DFT results

CdCo2AsP in #107; HSE06 (remark: another spin order may be lower); magnetic moment 1.60 μB/formula unit
GdCu8Cd3GaGe3Te4Se12 in Cm; r2SCAN+rVV10 (remark: the magnetic order is undecided); magnetic moment 7.00 μB per formula unit
ZnFe2Se4 in #12; PBEsol+SOC (remark: another spin order may be lower); total spin moment 1.98 μB per formula unit
Cr2SiO6 in Pnnm; r2SCAN+U; magnetic moment per formula unit 4.00 μB
Zr2TiPd9 in #123; r²SCAN; magnetic moment 0.33 μB per formula unit
In4Se3S2 in #12; HSEsol; total magnetic moment 0.00 μB per formula unit
CoAg2Cu in #123; PBEsol (remark: another spin order may be lower); total magnetic moment 1.72 μB per formula unit
Ti3VRu8Ge3Si in Pm-3m; r²SCAN (remark: the magnetic order is undecided); total magnetic moment 1.04 μB per formula unit
K3As4OBr2Cl4F7 in #1; HSEsol; net magnetic moment 0.00 μB per formula unit
cubic potassium metaaluminate; r²SCAN; net moment per formula unit 0.00 μB
V3NiB5 in #63; r²SCAN (remark: the magnetic order is undecided); total magnetic moment 0.31 μB/formula unit
FeNi3 in Imm2; r²SCAN; net magnetic moment 5.05 μB per formula unit